Computed values

At the r²SCAN+D3(BJ) level, C6F8O4 [P-1] (+1.5% uniaxial strain along [100]) (remark: doubtful) shows an effective mass of electrons of 5.71 m_0. At the BLYP+U level, ScNbO4 [Pnc2] (remark: doubtful) shows an effective mass of electrons of 2.81 m_0. According to r²SCAN+rVV10, Li3PSe4 [P-43m] has an effective mass of electrons of 0.71 m_0. At the DFT-r2SCAN level, Zn7S3Se4 [Imm2] (+0.5% biaxial strain in the (001) plane) shows an effective mass of electrons of 0.15 m_0. According to DFT-r2SCAN, Li4PtTiO6 [C2] has an effective mass of electrons of 4.60 m_0. At the AK13 level, Ti3Pt2NiSi3 [P3m1] (+2% uniaxial strain along [11-20], other dimensions held) (remark: doubtful) shows an effective mass of electrons of 0.59 m_0. At the r²SCAN+rVV10 level, Cs2RbGe2Br7 [C2/m] shows an effective mass of electrons of 0.29 m_0. According to r²SCAN+rVV10, Tl2SnBr6 [I4/m] has an effective mass of electrons of 0.49 m_0. At the r²SCAN+rVV10 level, KTl2BiCl6 [R3] shows an effective mass of electrons of 1.30 m_0. According to r²SCAN+U+rVV10, TlCuCoCl5 [P1] has an effective mass of electrons of 43.00 m_0. According to r²SCAN+D4, CCl3F3Si [C2/m] (at 1 GPa) has an effective mass of electrons of 2.03 m_0. According to r²SCAN+rVV10, LiGa(NH2)4 [P2_1] has an effective mass of electrons of 0.46 m_0. At the r²SCAN+U level, NaMn(CO3)(PO4) [P21] shows an effective mass of electrons of 2.50 m_0. According to r²SCAN+rVV10, BaSn2I6 [R-3m] has an effective mass of electrons of 0.44 m_0. According to r²SCAN+D3(BJ), C4H8N10O8 [P-1] (remark: doubtful) has an effective mass of electrons of 4.39 m_0. At the r²SCAN+rVV10 level, C4H5BrClN3 [P-1] (at 0.5 GPa) shows an effective mass of electrons of 3.66 m_0. According to r²SCAN+U, Sr3Cr(BO3)3 [R-3] has an effective mass of electrons of 7.50 m_0. At the DFT-r2SCAN level, RbTaV2O8 [Pnma] shows an effective mass of electrons of 2.80 m_0. At the DFT-PBEsol level, SrYF5 [P-1] shows an effective mass of electrons of 0.59 m_0. According to DFT-PBEsol, InAl5P6 [C222] (-0.75% biaxial strain in the (001) plane) has an effective mass of electrons of 0.33 m_0. At the DFT-HSE06 level, Cd3HgTe4 [Fmm2] (+1.5% uniaxial strain along [110]) shows an effective mass of electrons of 0.07 m_0. At the r²SCAN+rVV10 level, NpBr2Cl3 [Imm2] shows an effective mass of electrons of 12.00 m_0. At the rVV10 level, C6H6S6 [P2_1/c] (at 6 GPa) shows an effective mass of electrons of 1.33 m_0. According to DFT-r2SCAN, SrGa2B2O7 [Cmcm] has an effective mass of electrons of 0.44 m_0. At the DFT-r2SCAN level, Sr2ZrSnO6 [Fm-3m] shows an effective mass of electrons of 0.40 m_0. According to DFT-r2SCAN, alpha-SnWO4 has an effective mass of electrons of 2.00 m_0. According to r²SCAN+rVV10, Zn6MgS6Se [R3m] has an effective mass of electrons of 0.19 m_0. At the vdW-DF level, Cs3La3TeS5 [Cm] (remark: doubtful) shows an effective mass of electrons of 0.84 m_0. According to r²SCAN+rVV10, CaY2Te4 [P2/m] has an effective mass of electrons of 0.38 m_0. At the DFT-r2SCAN level, Ba2BN2Cl [R-3m] shows an effective mass of electrons of 0.44 m_0. According to DFT-HSE06, RbK2P [Fm-3m] has an effective mass of electrons of 0.18 m_0. At the BEEF-vdW level, Cu2ZnCdGa2S6 [P1] (+2.4% biaxial strain in the (001) plane) shows an effective mass of electrons of 0.12 m_0.